* MgCd2Se2S (Cmc21): r2SCAN meta-GGA atomic volume 26.7 A^3/atom
* MgNbCu4 (F-43m): GGA-PBEsol atomic volume 13.5 A^3/atom